Calculated properties

With DFT (r2SCAN), we obtain for Zr₃Cu₄Ga₄ (Immm) a λ_ep⟨(ħω)²⟩ in r²SCAN, including any correction for spin–orbit coupling of 75 meV² and a logarithmic average phonon frequency ω_log in r2SCAN, including any spin-orbit correction of 12.6 meV. With Eliashberg theory (on r2SCAN's linear response, with PBEsol's spin-orbit correction), we obtain for ScHf3N (Pmn21) a λ_ep⟨(ħω)²⟩ in r²SCAN, including any correction for spin–orbit coupling of 218 meV² and a logarithmic average phonon frequency ω_log in r2SCAN, including any spin-orbit correction of 17.0 meV.